Q: What does r2SCAN+U give for OsFeCa₂O₆ (space group #33)?
A: The ΔHf is -2.30 eV/atom.

Task: estimate the r2SCAN+rVV10 result for amorphous Ta77Si23 oxide (remark: a learned potential made the glass).
Answer: ρ 6.37 g/cm3

Q: What does r2SCAN+U+rVV10 give for CsTiI3 (space group C2/c)?
A: The magnetic moment is 0.00 Bohr magnetons per atom.

Q: What does r2SCAN with HSE06 band edges give for Be on B's site in Li2B6O9F2 (space group Cc) (site 4a at 0.04 0.37 0.6) (remark: further charges may be stable)?
A: The zero-phonon line energy E_ZPL for capture of an electron by the defect with charge 0 is 5.03 eV, the relaxation energy for electron capture in charge state 0 is 2.42 eV, the average phonon energy for electron capture in charge state 0 is 85 meV, the classical energy barrier to non-radiative electron capture by the defect in charge state 0 is 0.71 eV, the peak photon energy emitted if electron capture by the 0 charge state is radiative is 2.61 eV and the PL FWHM (300 K, electron capture, initial charge 0) is 1.11 eV.

Task: estimate the r²SCAN result for AlRhNi₈La₂ (space group #65).
Answer: La atomic magnetic moment μ(La) -0.04 μB and Rh atomic magnetic moment μ(Rh) 0.29 μB

Q: What does r2SCAN+rVV10 shifted to the HSE06 gap give for C₁₀H₁₂N₂O₂S (space group #2)?
A: The direct absorption onset at α = 1 μm⁻¹ is 4.54 eV, the calculated blueshift of the absorption onset from the bandgap is 0.18 eV, the direct absorption onset at α = 10 μm⁻¹ is 4.76 eV, the α_dir(589 nm) is 0.00 per μm and the η_max of an ideal 0.5 μm thick solar cell (direct transitions only) is 0.0 %.

Q: What does r²SCAN give for K₃Bi₂As₃O₁₂ (space group #15)?
A: The As 4s orbital occupancy per atom is 0.5, the occupied As 4s band center relative to the valence band maximum is -8.17 eV, the As 4p orbital occupancy per atom is 1.2, the occupied As 4p band center relative to the valence band maximum is -4.57 eV, the O 2p orbital occupancy per atom is 5.0 and the occupied O 2p band center relative to the valence band maximum is -2.35 eV.

Q: What does PBEsol give for Mg2In3GaO8 (space group R-3m) (-2.4% biaxial strain in the (11-20) plane)?
A: The static dielectric constant is 9.8.

Q: What does HSE06 + spin-orbit coupling give for PbSe2 (space group I4/mcm)?
A: The 300 K conductivity-to-relaxation-time ratio (undoped) is 3.2 ×10¹⁸ per Ω m s, the 600 K conductivity-to-relaxation-time ratio (undoped) is 5.0 ×10¹⁸ per Ω m s and the 900 K conductivity-to-relaxation-time ratio (undoped) is 8.0 ×10¹⁸ per Ω m s.

Q: What does r2SCAN+rVV10 give for CaCs₂Br₃Cl (space group #71)?
A: The effective mass of holes in the b direction is 3.9 m₀, the hole mass parallel to the c-axis is 4.9 m₀ and the hole mass along the a-axis is 14 m₀.

Task: estimate the r2SCAN+rVV10 result for C5H6N2O5 (space group P-1).
Answer: electron effective mass m* 5.70 m₀

Task: estimate the a dielectric-dependent hybrid + spin-orbit coupling result for PbZrₓSn₁₋ₓO₃ (x = 0.5)/CaHfO₃ (substrate: PrScO₃(001)).
Answer: Ev(PbZr₀.₅Sn₀.₅O₃) - Ev(CaHfO₃) 0.942 eV, calculated band gap Eg of PbZr₀.₅Sn₀.₅O₃ 3.173 eV and calculated band gap Eg of CaHfO₃ 6.637 eV

Q: What does r²SCAN give for InRu₅Zr₄ (space group #123)?
A: The perceptual lightness L* is 76, the CIELAB a* is 1, the b* (CIELAB color) is -2 and the chroma C* is 3.

Task: estimate the r²SCAN result for RuMnTa₆ (space group #139).
Answer: perceptual lightness L* 79, CIELAB a* 1, b* (CIELAB color) 1 and chroma C* 2

Q: What does r2SCAN+rVV10 give for Sn₃Ge₂Te₆ (space group #166)?
A: The G is 13.2 GPa, the Young's modulus is 35.4 GPa, the Poisson ratio is 0.34, the mass density is 6.38 g/cm3, the hydrostatic bulk modulus is 36.5 GPa and the AU is 1.2.

Task: estimate the r²SCAN result for MgAgSrF₆ (space group #102).
Answer: average atomic basin volume of silver from Bader analysis 15.8 Å3, average atomic basin volume of strontium from Bader analysis 17.0 Å3, average atomic basin volume of magnesium from Bader analysis 4.6 Å3 and average atomic basin volume of fluorine from Bader analysis 15.8 Å3